Computed values

Calculations on the neutral V_Zn defect in RhZn2Ga (P4/mmm, No. 123) (simulation box of 32 atoms) with r²SCAN yield a mean density of states in a window of roughly ±0.4 eV centred on EF of 0.376 states/eV per atom.